First-principles data

LaTaO$_{4}$ (lanthanum tantalate) (space group I4$_{1}$/a, No. 88) / PBEsol / conventional cell volume 331.3 Å³ / number of atoms in the cell 24 / volume per atom 13.80 Å³
In$_{3}$AlN$_{3}$Sb (space group R3m, No. 160) / r2SCAN / conventional cell volume (hexagonal axes) 437.2 Å³ / number of formula units Z 3 / volume per atom 18.22 Å³
Ga4PAsSb2 (space group P-4m2) / HSE06 / conventional cell volume 201.1 Å³ / number of atoms in the cell 8
Ac$_{3}$GaSi$_{3}$ (space group Imm2, No. 44) / r2SCAN / conventional cell volume 379.1 Å³ / number of atoms in the cell 14
Nb$_{4}$CN$_{3}$ (space group P$\bar{3}$m1, No. 164) / PET-MAD-S 1.6 (machine-learned potential) / conventional cell volume 86.91 Å³ / number of atoms in the cell 8
Zr$_{2}$CuAl$_{2}$ (space group P4/mbm, No. 127) / PET-OMat-S (machine-learned potential) / conventional cell volume (Z = 2) 182.4 Å³
PbF$_{2}$ (lead(II) fluoride) (space group Fm$\bar{3}$m, No. 225) / r2SCAN+rVV10 / conventional cell volume 205.1 Å³ / number of formula units Z 4 / volume per atom 17.09 Å³
CdSc2S4 (space group Fd-3m) / PET-MAD-S 1.6+D3(BJ) (machine-learned potential) / conventional cell volume (Z = 8) 1231 Å³ / volume per atom 21.98 Å³
LaAgMgFeO$_{6}$ (space group Pc, No. 7) / r2SCAN+U / conventional cell volume 240.4 Å³ / number of atoms in the cell 20 / volume per atom 12.02 Å³
RbKMgCl$_{4}$ (space group I4mm, No. 107) / r2SCAN+rVV10 / conventional cell volume 383.3 Å³ / number of atoms in the cell 14
In$_{2}$Al$_{2}$NP$_{3}$ (space group P3m1, No. 156) / LAK / conventional cell volume 167.9 Å³ / number of formula units Z 1
NaZnSb (sodium zinc antimonide) (space group P4/nmm, No. 129) / PET-OMat-S (machine-learned potential) / conventional cell volume (6 atoms) 151.0 Å³ / volume per atom 25.17 Å³